Computed values

r²SCAN predicts that Ag₆AuGe (Amm2, orthorhombic) has an intensity reflection coefficient at 450 nm of 70 %, an intensity reflection coefficient at 550 nm of 73 %, an intensity reflection coefficient at 633 nm of 76 % and an intensity reflection coefficient at 650 nm of 77 %.
r2SCAN+rVV10 shifted to the HSE06 gap gives Tl2BaCeCl8 (Pmmm) a refractive index na at 589 nm of 2.07, a refractive index at 589 nm for light polarized along b of 1.66 and a refractive index along the c axis at 589 nm of 1.96.
PBEsol gives the ScZrRuAg (1 1 0) surface (P4mm, tetragonal) (6.7 Å slab) a surface formation energy of 1.56 J m⁻².
r²SCAN gives Ag₆MgF₈ (R-3, rhombohedral) a DOS effective mass md* of the conduction band of 0.51 m_0, an effective density of states in the conduction band at 300 K of 9.2e+18 cm^-3, an E_CB2 − E_CB1 of 4.35 eV, a hole effective mass mh* of 14 m_0, a density of states effective mass of holes of 23 m_0 and a Nv at 300 K of 2.7e+21 cm^-3.